Calculated properties

formula; method; net magnetic moment [μB per formula unit]
low-temperature Mn₄Al₁₁; r2SCAN; 2.17